C15H18ClNO2 (P21) by r2SCAN+rVV10 -> volume of the conventional unit cell (74 atoms) 634.2 Å³, volume per atom 8.570 Å³
Ni5Al6 (P-3m1) by DFT-r2SCAN -> volume of the conventional unit cell 138.2 Å³, number of formula units Z 1
YNiSi3 (Cmmm) by rVV10 -> volume of the conventional unit cell (Z = 4) 334.4 Å³, volume per atom 16.72 Å³
hcp tin (P63/mmc) by PET-MAD-S 1.6 (machine-learned potential) -> volume of the conventional unit cell (2 atoms) 54.15 Å³
PdCu4In (F-43m) by DFT-r2SCAN -> volume of the conventional unit cell (Z = 4) 325.1 Å³, volume per atom 13.55 Å³
vacancy-ordered double perovskite cesium tellurium iodide by DFT-r2SCAN -> volume of the conventional unit cell (Z = 4) 1687 Å³, volume per atom 46.86 Å³
Dy2PdGeO6 (P-1) by DFT-r2SCAN -> volume of the conventional unit cell (20 atoms) 265.6 Å³
BaRh2GaP (Fmm2) by DFT-r2SCAN -> volume of the conventional unit cell (Z = 4) 414.7 Å³, volume per atom 20.74 Å³
Zr2FeN (P63/mmc) by DFT-PBEsol -> volume of the conventional unit cell 114.4 Å³, number of formula units Z 2
Al4Sb2O9 (P321) by DFT-r2SCAN -> volume of the conventional unit cell 570.1 Å³, number of atoms in the cell 45
SrYGa4 (I-4m2) by DFT-PBEsol -> volume of the conventional unit cell (12 atoms) 265.8 Å³
BaCaMo2N2 (P-4m2) by DFT-r2SCAN -> volume of the conventional unit cell 114.3 Å³, number of formula units Z 1, volume per atom 19.06 Å³
Li5Ir4H (P63/mmc) by r2SCAN+rVV10 -> volume of the conventional unit cell (20 atoms) 239.4 Å³, volume per atom 11.97 Å³
RhIrBeB2 (P4/nmm) by DFT-HSE06 -> volume of the conventional unit cell (Z = 2) 96.90 Å³
CaMgCu (P-62m) by DFT-PBEsol -> volume of the conventional unit cell 198.3 Å³, number of formula units Z 3
Al2Si (P-3m1) by r2SCAN+D3(BJ) -> volume of the conventional unit cell (Z = 1) 54.81 Å³, volume per atom 18.27 Å³
yttrium orthovanadate (YVO4) (Cmcm) by SevenNet-0+D3(BJ) (machine-learned potential) -> volume of the conventional unit cell 361.8 Å³, number of formula units Z 4
C54 TiSi2 (Fddd) by PET-MAD (a learned potential that was trained on r2SCAN), at its own relaxed structure and not DFT's -> volume of the conventional unit cell (Z = 8) 332.4 Å³
MgSe2 (Pnnm) by SCAN+rVV10 -> volume of the conventional unit cell 136.8 Å³, number of formula units Z 2
V12PdGa3 (Pmmm) by DFT-r2SCAN -> volume of the conventional unit cell (Z = 1) 218.9 Å³
YCo3B2 (P6/mmm) by B3LYP -> volume of the conventional unit cell (Z = 1) 66.90 Å³, volume per atom 11.15 Å³
Mn (Fm-3m) by DFT (LDA) (remark: doubtful) -> volume of the conventional unit cell 40.38 Å³, number of atoms in the cell 4
Zr3PdAu5Al3 (Imm2) by N12 -> volume of the conventional unit cell 423.4 Å³, number of formula units Z 2
TiCoPtCu (F-43m) by MACE-MPA-0 (machine-learned potential) -> volume of the conventional unit cell 215.0 Å³, number of atoms in the cell 16, volume per atom 13.44 Å³